First-principles data

formula & space group & functional & result \\
\hline
Fe$_5$P$_6$TeO$_{24}$ & P1, no. 1 & r²SCAN+U shifted to the HSE06 gap & computed absorption threshold measured from the band-gap energy 0.41 eV; direct-transition absorption onset at α = 10 × 10⁴ cm⁻¹ 2.59 eV; linear absorption coefficient (direct transitions, 589 nm) 2.0 per μm; limiting efficiency of a 0.5-micrometre-thick solar cell based on the direct absorption spectrum 7.7 % \\
Na2In2Te3Se & C2 & r²SCAN+rVV10 shifted to the HSE06 gap & computed absorption threshold measured from the band-gap energy 0.13 eV; direct-transition absorption onset at α = 10 × 10⁴ cm⁻¹ 2.95 eV; linear absorption coefficient (direct transitions, 589 nm) 0.00 per μm; limiting efficiency of a 0.5-micrometre-thick solar cell based on the direct absorption spectrum 16.1 % \\
AgBi$_6$O$_4$(AsO$_4$)$_4$ & P$\bar{1}$, no. 2 & r²SCAN shifted to the HSE06 gap & computed absorption threshold measured from the band-gap energy 0.16 eV; direct-transition absorption onset at α = 10 × 10⁴ cm⁻¹ 5.19 eV; linear absorption coefficient (direct transitions, 589 nm) 3.1 per μm; limiting efficiency of a 0.5-micrometre-thick solar cell based on the direct absorption spectrum 19.3 % \\
Ba$_2$IrF$_8$ & C2/m, no. 12 & r²SCAN shifted to the HSE06 gap & computed absorption threshold measured from the band-gap energy 1.11 eV; direct-transition absorption onset at α = 10 × 10⁴ cm⁻¹ 5.62 eV; linear absorption coefficient (direct transitions, 589 nm) 0.00 per μm; limiting efficiency of a 0.5-micrometre-thick solar cell based on the direct absorption spectrum 1.7 % \\
Ba6SbP3 & P21/m & r²SCAN+rVV10 shifted to the HSE06 gap & computed absorption threshold measured from the band-gap energy 0.05 eV; direct-transition absorption onset at α = 10 × 10⁴ cm⁻¹ 2.12 eV; linear absorption coefficient (direct transitions, 589 nm) 9.9 per μm; limiting efficiency of a 0.5-micrometre-thick solar cell based on the direct absorption spectrum 29.6 % \\
UY2Tl2Te6 & C2/m, #12 & r²SCAN+rVV10 shifted to the HSE06 gap & computed absorption threshold measured from the band-gap energy 0.14 eV; direct-transition absorption onset at α = 10 × 10⁴ cm⁻¹ 2.42 eV; linear absorption coefficient (direct transitions, 589 nm) 7.1 per μm; limiting efficiency of a 0.5-micrometre-thick solar cell based on the direct absorption spectrum 27.5 % \\
Tl2YNpO8 & Cmmm & r²SCAN shifted to the HSE06 gap & computed absorption threshold measured from the band-gap energy 0.71 eV; direct-transition absorption onset at α = 10 × 10⁴ cm⁻¹ 3.51 eV; linear absorption coefficient (direct transitions, 589 nm) 0.00 per μm; limiting efficiency of a 0.5-micrometre-thick solar cell based on the direct absorption spectrum 9.3 % \\
KGdThTe6 & Amm2 & r²SCAN+rVV10 shifted to the HSE06 gap & computed absorption threshold measured from the band-gap energy 0.71 eV; direct-transition absorption onset at α = 10 × 10⁴ cm⁻¹ 1.52 eV; limiting efficiency of a 0.5-micrometre-thick solar cell based on the direct absorption spectrum 5.8 % \\
MnSn$_2$Te$_3$ & Pnma, no. 62 & r²SCAN+rVV10 shifted to the HSE06 gap & computed absorption threshold measured from the band-gap energy 0.29 eV; direct-transition absorption onset at α = 10 × 10⁴ cm⁻¹ 1.71 eV; linear absorption coefficient (direct transitions, 589 nm) 38 per μm; limiting efficiency of a 0.5-micrometre-thick solar cell based on the direct absorption spectrum 22.5 % \\
TaCu3Po2Se2 & Cmm2 & r²SCAN shifted to the HSE06 gap + SOC & computed absorption threshold measured from the band-gap energy 0.67 eV; direct-transition absorption onset at α = 10 × 10⁴ cm⁻¹ 2.31 eV; linear absorption coefficient (direct transitions, 589 nm) 3.8 per μm; limiting efficiency of a 0.5-micrometre-thick solar cell based on the direct absorption spectrum 13.8 % \\
alpha-Zr$_2$N$_2$S & - & r²SCAN shifted to the HSE06 gap & computed absorption threshold measured from the band-gap energy 1.45 eV; direct-transition absorption onset at α = 10 × 10⁴ cm⁻¹ 3.69 eV; linear absorption coefficient (direct transitions, 589 nm) 0.00 per μm; limiting efficiency of a 0.5-micrometre-thick solar cell based on the direct absorption spectrum 2.5 % \\
CsMnSeBr$_6$ & P1, no. 1 & r²SCAN+U+rVV10 shifted to the HSE06 gap & computed absorption threshold measured from the band-gap energy 0.00 eV; direct-transition absorption onset at α = 10 × 10⁴ cm⁻¹ 1.20 eV; limiting efficiency of a 0.5-micrometre-thick solar cell based on the direct absorption spectrum 33.4 % \\
AgCdTeBr & R3m & r²SCAN+rVV10 shifted to the HSE06 gap & computed absorption threshold measured from the band-gap energy 0.04 eV; direct-transition absorption onset at α = 10 × 10⁴ cm⁻¹ 3.04 eV; linear absorption coefficient (direct transitions, 589 nm) 3.1 per μm; limiting efficiency of a 0.5-micrometre-thick solar cell based on the direct absorption spectrum 26.1 % \\
Sc2Br2Cl & C2/m & r²SCAN+rVV10 shifted to the HSE06 gap & computed absorption threshold measured from the band-gap energy 0.06 eV; direct-transition absorption onset at α = 10 × 10⁴ cm⁻¹ 1.52 eV; linear absorption coefficient (direct transitions, 589 nm) 26 per μm; limiting efficiency of a 0.5-micrometre-thick solar cell based on the direct absorption spectrum 30.7 % \\
SrZrN2 & P4/nmm & r²SCAN shifted to the HSE06 gap & computed absorption threshold measured from the band-gap energy 0.00 eV; direct-transition absorption onset at α = 10 × 10⁴ cm⁻¹ 3.60 eV; linear absorption coefficient (direct transitions, 589 nm) 0.00 per μm; limiting efficiency of a 0.5-micrometre-thick solar cell based on the direct absorption spectrum 15.8 % \\
gamma-In$_2$Se$_3$ & - & r²SCAN+rVV10 shifted to the HSE06 gap & computed absorption threshold measured from the band-gap energy 0.15 eV; direct-transition absorption onset at α = 10 × 10⁴ cm⁻¹ 2.98 eV; linear absorption coefficient (direct transitions, 589 nm) 0.98 per μm; limiting efficiency of a 0.5-micrometre-thick solar cell based on the direct absorption spectrum 19.8 % \\
Na3BaAs2 & Immm & r²SCAN+rVV10 shifted to the HSE06 gap & computed absorption threshold measured from the band-gap energy 0.07 eV; direct-transition absorption onset at α = 10 × 10⁴ cm⁻¹ 1.86 eV; linear absorption coefficient (direct transitions, 589 nm) 16 per μm; limiting efficiency of a 0.5-micrometre-thick solar cell based on the direct absorption spectrum 29.8 % \\
YCrW2O8 & P2/c & r²SCAN+U shifted to the HSE06 gap & computed absorption threshold measured from the band-gap energy 0.18 eV; direct-transition absorption onset at α = 10 × 10⁴ cm⁻¹ 1.36 eV; linear absorption coefficient (direct transitions, 589 nm) 8.8 per μm; limiting efficiency of a 0.5-micrometre-thick solar cell based on the direct absorption spectrum 22.9 % \\
CaMnO3 & Pnma & r²SCAN+U shifted to the HSE06 gap & computed absorption threshold measured from the band-gap energy 0.02 eV; direct-transition absorption onset at α = 10 × 10⁴ cm⁻¹ 2.66 eV; linear absorption coefficient (direct transitions, 589 nm) 0.00 per μm; limiting efficiency of a 0.5-micrometre-thick solar cell based on the direct absorption spectrum 11.2 % \\
Hg$_2$SnCl$_2$ & R$\bar{3}$m, no. 166 & r²SCAN+rVV10 shifted to the HSE06 gap & computed absorption threshold measured from the band-gap energy 0.06 eV; direct-transition absorption onset at α = 10 × 10⁴ cm⁻¹ 2.43 eV; linear absorption coefficient (direct transitions, 589 nm) 2.7 per μm; limiting efficiency of a 0.5-micrometre-thick solar cell based on the direct absorption spectrum 27.9 % \\
Ca4Ce3NpN8 & R-3m & r²SCAN shifted to the HSE06 gap & computed absorption threshold measured from the band-gap energy 0.07 eV; direct-transition absorption onset at α = 10 × 10⁴ cm⁻¹ 1.98 eV; linear absorption coefficient (direct transitions, 589 nm) 14 per μm; limiting efficiency of a 0.5-micrometre-thick solar cell based on the direct absorption spectrum 25.6 % \\
RbY2CuS4 & Cmcm & r²SCAN shifted to the HSE06 gap & computed absorption threshold measured from the band-gap energy 0.58 eV; direct-transition absorption onset at α = 10 × 10⁴ cm⁻¹ 3.69 eV; linear absorption coefficient (direct transitions, 589 nm) 0.00 per μm; limiting efficiency of a 0.5-micrometre-thick solar cell based on the direct absorption spectrum 9.3 % \\
Cs$_2$LiInAs$_2$ & Ibam, no. 72 & r²SCAN+rVV10 shifted to the HSE06 gap & computed absorption threshold measured from the band-gap energy 0.30 eV; direct-transition absorption onset at α = 10 × 10⁴ cm⁻¹ 2.49 eV; linear absorption coefficient (direct transitions, 589 nm) 2.7 per μm; limiting efficiency of a 0.5-micrometre-thick solar cell based on the direct absorption spectrum 20.0 % \\
NbMoBr$_6$Cl$_4$ & P1, no. 1 & r²SCAN+U+rVV10 shifted to the HSE06 gap & computed absorption threshold measured from the band-gap energy 0.16 eV; direct-transition absorption onset at α = 10 × 10⁴ cm⁻¹ 2.16 eV; linear absorption coefficient (direct transitions, 589 nm) 8.0 per μm; limiting efficiency of a 0.5-micrometre-thick solar cell based on the direct absorption spectrum 26.2 % \\